DFT results

Compound, Theory, Remark, Valence offset (film less substrate) [eV], Conduction offset (film less substrate) [eV]
hexagonal GaN(10-10) deposited on GdVO4(110), r²SCAN+rVV10 with HSE06 band edges, 4f levels left out, 1.41, 0.15